DFT results

eta-AuSn$_{4}$ in Ccce, +2% uniaxial strain along [010]
functional: r2SCAN
longest Sn–X distance (X = first-shell neighbor): 3.090 angstrom
strain averaged over the two transverse directions: -0.604 %

ordered Sn$_{0.125}$Si$_{0.875}$ in Cm, -0.8% biaxial strain in the (001) plane
functional: HSE06
longest Sn–X distance (X = first-shell neighbor): 2.564 angstrom
ε$_{zz}$ (z normal to the (001) plane): 0.503 %